Computed values

When Zr2TiS6 (zirconium titanium sulfide) (C2/m, monoclinic) is calculated with r2SCAN+rVV10 shifted to the HSE06 gap, the refractive index at 589 nm (at 22° from a) is 3.56, the refractive index at 589 nm (along b) is 4.15 and the refractive index at 589 nm (at 37° from c) is 4.36.

We ran r2SCAN+rVV10 on Cu2Se (C2/m) and found that its permittivity at 633 nm (ε1) is 6.8 and its permittivity at 633 nm (ε2) is 15.

We ran HSE06 on TiVI6 (titanium vanadium iodide) (P-31m, trigonal) and found that its computed least direct gap is 1.38 eV and its computed band gap with spin-orbit coupling is 1.27 eV.

When Rb3GdF6 (rubidium gadolinium fluoride) (C2, monoclinic) is calculated with r2SCAN, the net magnetic moment is 0.70 μB/atom.

When Ra2LaCu2CoO7 (Pmmm, orthorhombic) is calculated with r2SCAN+U, the density is 7.82 g/cm³ and the formation energy with spin-orbit coupling is -2.074 eV/atom.

We ran r2SCAN on Sr2AgF8 (Immm) and found that its isochoric specific heat at 298 K is 0.555 J/(g K).

We ran r2SCAN on BaAg6Sn4 intermetallic (P-6m2, hexagonal) and found that its states at Fermi level with spin-orbit coupling is 0.42 per eV per atom.

When Ca2SnTe3 (calcium tin telluride) (Immm, orthorhombic) is calculated with r2SCAN, the volume is 32.8 Å³/atom.

We ran HSE06 on Ta2Nb3W intermetallic (R-3m, rhombohedral) and found that its density of states within about 0.2 eV of the Fermi level is 0.218 states/eV per atom, its shear modulus (Hill average) is 87.69 GPa, its Young's modulus (Hill average) is 231.8 GPa, its elastic constant C11 is 319.5 GPa, its elastic constant C12 is 149.4 GPa and its elastic constant C13 is 169.2 GPa.

We ran r2SCAN on Ag2ZnF5 (Cc) and found that its net magnetic moment is 0.12 μB/atom.

When Nb3AsS3 (P63/m, hexagonal) is calculated with HSE06, the computed band gap is 0.00 eV.

When CuFeF6 (Fm-3m) is calculated with r2SCAN+U, the net magnetic moment is 0.38 μB/atom.